1. Ba2CdS3 [Pnma, No. 62]: r2SCAN+rVV10 unit cell volume 669.1 Å³, number of formula units Z 4, volume per atom 27.88 Å³
2. ZrGe5N8 [R-3m, No. 166]: AM05 volume of the unit cell (hexagonal axes, Z = 3) 445.8 Å³
3. Mn3Sn [P63/mmc, No. 194]: DFT-r2SCAN (remark: doubtful) cell volume (Z = 2) 132.6 Å³
4. ordered Hf0.5Zr0.5O2 [P-421m, No. 113]: PET-OMat-S (machine-learned potential) cell volume V (12 atoms) 154.7 Å³
5. BaCu2GeS4 [I222, No. 23]: DFT-HSE06 unit cell volume (Z = 2) 369.6 Å³
6. NbMnB [Fmmm, No. 69]: DFT-PBEsol unit cell volume (Z = 8) 266.2 Å³
7. full-Heusler Ba2AuSb: PBEsol+D3(BJ) unit cell volume (Z = 4) 508.7 Å³
8. In2B3AlAs6 [Cm, No. 8]: DFT-PBEsol volume of the unit cell (24 atoms) 463.7 Å³
9. SnBi2S2Te2 [I-4m2]: DFT (LDA) unit cell volume (Z = 2) 396.7 Å³
10. Ca2PdCuP2 [P-6m2, No. 187]: DFT-PBEsol unit cell volume (Z = 1) 112.3 Å³
11. B1 zirconium(IV) carbide: DFT-PBE unit cell volume 104.5 Å³, number of atoms in the cell 8
12. CoRuZnGe [F-43m, No. 216]: DFT-r2SCAN volume of the unit cell (Z = 4) 201.3 Å³, volume per atom 12.58 Å³